DFT results

Compound & Symmetry & Method & Result \\
\hline
hexagonal Sn₂Al₃PtY₃ & P-62m & DFT (r2SCAN) & V_zz at the Y nucleus 1.19 ×10²¹ V/m²; V_zz at the Al nucleus -1.75 ×10²¹ V/m²; electric field gradient asymmetry η at the aluminum nucleus 0.20; unsigned quadrupole coupling constant (QCC) of Al 6.20 MHz; highest zero-field quadrupole resonance frequency of the Al nuclei 1.85 MHz \\
tetragonal ReFrF₈ & P4/nmm & DFT (r2SCAN) & V_zz at the Fr nucleus 17.2 ×10²¹ V/m²; electric field gradient asymmetry η at the francium nucleus 0.00; V_zz at the Re nucleus 24.0 ×10²¹ V/m²; electric field gradient asymmetry η at the rhenium nucleus 0.00; unsigned quadrupole coupling constant (QCC) of Re 1125 MHz; highest zero-field quadrupole resonance frequency of the Re nuclei 338 MHz \\
CuMg2AlSe4 & I-42m & DFT (r2SCAN) & V_zz at the Cu nucleus 1.81 ×10²¹ V/m²; electric field gradient asymmetry η at the copper nucleus 0.00; unsigned quadrupole coupling constant (QCC) of Cu 9.62 MHz; highest zero-field quadrupole resonance frequency of the Cu nuclei 4.81 MHz; V_zz at the Mg nucleus -0.36 ×10²¹ V/m²; electric field gradient asymmetry η at the magnesium nucleus 0.00 \\
orthorhombic PtRhFe₂ & Cmmm & DFT (r2SCAN) & V_zz at the Fe nucleus -1.77 ×10²¹ V/m²; electric field gradient asymmetry η at the iron nucleus 0.69; V_zz at the Rh nucleus 3.32 ×10²¹ V/m²; electric field gradient asymmetry η at the rhodium nucleus 0.66 \\
monoclinic Pt₄Rh₂W & C2/m & DFT (r2SCAN) & V_zz at the W nucleus -2.62 ×10²¹ V/m²; V_zz at the Rh nucleus -3.28 ×10²¹ V/m²; electric field gradient asymmetry η at the rhodium nucleus 0.46 \\
orthorhombic Au₄Ti & Immm & DFT (r2SCAN) & V_zz at the Ti nucleus -1.17 ×10²¹ V/m²; unsigned quadrupole coupling constant (QCC) of Ti 6.97 MHz; highest zero-field quadrupole resonance frequency of the Ti nuclei 1.49 MHz \\
C7H12CuN5S3 & P21/m & r²SCAN+rVV10 & V_zz at the Cu nucleus 11.0 ×10²¹ V/m²; electric field gradient asymmetry η at the copper nucleus 0.22; unsigned quadrupole coupling constant (QCC) of Cu 58.4 MHz; highest zero-field quadrupole resonance frequency of the Cu nuclei 29.4 MHz \\
hexagonal AlMo₄GeC₂ & P-6m2 & DFT (r2SCAN) & V_zz at the Al nucleus -4.22 ×10²¹ V/m²; electric field gradient asymmetry η at the aluminum nucleus 0.00; unsigned quadrupole coupling constant (QCC) of Al 15.0 MHz; highest zero-field quadrupole resonance frequency of the Al nuclei 4.49 MHz; V_zz at the Ge nucleus -14.6 ×10²¹ V/m²; electric field gradient asymmetry η at the germanium nucleus 0.00 \\
tetragonal RuNbTa₄ & P4/mmm & DFT (r2SCAN) & V_zz at the Nb nucleus 1.92 ×10²¹ V/m²; electric field gradient asymmetry η at the niobium nucleus 0.00; unsigned quadrupole coupling constant (QCC) of Nb 14.8 MHz; highest zero-field quadrupole resonance frequency of the Nb nuclei 2.47 MHz; V_zz at the Ru nucleus -7.72 ×10²¹ V/m²; electric field gradient asymmetry η at the ruthenium nucleus 0.00 \\
rhombohedral CrAgS₂ & R-3m & DFT (r2SCAN) & V_zz at the Ag nucleus -21.1 ×10²¹ V/m²; electric field gradient asymmetry η at the silver nucleus 0.00; V_zz at the Cr nucleus 1.26 ×10²¹ V/m²; electric field gradient asymmetry η at the chromium nucleus 0.00; unsigned quadrupole coupling constant (QCC) of Cr 4.57 MHz; highest zero-field quadrupole resonance frequency of the Cr nuclei 2.29 MHz \\
tetragonal Pt₄Sc₃Ca & P4/mmm & DFT (r2SCAN) & V_zz at the Ca nucleus -0.14 ×10²¹ V/m²; electric field gradient asymmetry η at the calcium nucleus 0.00; unsigned quadrupole coupling constant (QCC) of Ca 0.135 MHz; highest zero-field quadrupole resonance frequency of the Ca nuclei 0.029 MHz \\
monoclinic GeN₂I₂ & C2/m & r²SCAN+rVV10 & V_zz at the Ge nucleus 0.36 ×10²¹ V/m²; electric field gradient asymmetry η at the germanium nucleus 0.10; unsigned quadrupole coupling constant (QCC) of Ge 1.71 MHz; highest zero-field quadrupole resonance frequency of the Ge nuclei 0.285 MHz; V_zz at the N nucleus -11.5 ×10²¹ V/m²; electric field gradient asymmetry η at the nitrogen nucleus 0.00 \\